DFT results

Mg2Ti4CN (P-3m1, No. 164), ε_[0001] = -3%, uniaxial by PBEsol+DMFT → electronic specific heat coefficient 16.480 mJ/(mol K²)
PS2 (C2, No. 5) by r2SCAN+rVV10 → S_vib(50 K) 11.1 J/(mol K), S_vib(100 K) 27.9 J/(mol K), S_vib(200 K) 58.5 J/(mol K), S_vib(298 K) 82.5 J/(mol K), S_vib(600 K) 130.2 J/(mol K), S_vib(1000 K) 167.7 J/(mol K)